BaRhNpS₃ (space group P2₁/m, #11) / DFT-HSE06 / calculated bandgap energy: 0.0 eV
Ag2GeS3 (space group Imm2), holes / HSE06 + SOC / Seebeck coefficient (1e+18 cm⁻³ doping, 600 K): 636 μV K⁻¹ / Seebeck coefficient (1e+19 cm⁻³ doping, 600 K): 440 μV K⁻¹ / Seebeck coefficient (1e+20 cm⁻³ doping, 600 K): 244 μV K⁻¹ / Seebeck coefficient (1e+21 cm⁻³ doping, 600 K): 66 μV K⁻¹
CoU₂S₅ (space group C2/c, #15) / DFT-r2SCAN / net magnetic moment μ: 0.6 μ_B/atom
CaGa₂O₄ (calcium gallate) (space group Ama2, #40), free carriers (electrons) / HSE06 + SOC / Seebeck coefficient (1e+18 cm⁻³ doping, 600 K): -460 μV K⁻¹ / Seebeck coefficient (1e+19 cm⁻³ doping, 600 K): -266 μV K⁻¹ / Seebeck coefficient (1e+20 cm⁻³ doping, 600 K): -101 μV K⁻¹
FeNi₅Ir₆ (space group Immm, #71) / DFT-r2SCAN / formation enthalpy: 0.0 eV per atom
Sc₂S₃ (scandium sesquisulfide) (space group C2/c, #15) / DFT-r2SCAN / G-modulus: 43.5 GPa / Young's modulus: 107 GPa / transverse contraction ratio: 0.23 / crystallographic density D_x: 2.91 g/cc / bulk modulus B: 63.9 GPa / universal anisotropy index (5G_V/G_R + K_V/K_R − 6): 0.34 [experimental value: Sc2S3 (Fddd): density 2.897 g/cm³ (directly measured density)]
RbKMgCl₄ (space group I4mm, #107) / r2SCAN+rVV10 / electric field gradient V_zz at Rb: -1.40 ×10²¹ V/m² / EFG asymmetry (Rb): 0.00 / magnitude of e²qQ/h at the Rb site: 4.53 MHz / position of the highest-frequency peak in the rubidium NQR spectrum: 2.26 MHz / electric field gradient V_zz at K: -0.48 ×10²¹ V/m² / EFG asymmetry (K): 0.00
BaPt₂S₃ (space group P4₁2₁2, #92), at 600 K / DFT-r2SCAN / lattice thermal conductivity (κ_l) along [100]: 0.91 W/m-K / κ_L along b: 0.91 W/m-K / c-axis lattice thermal conductivity: 0.76 W/m-K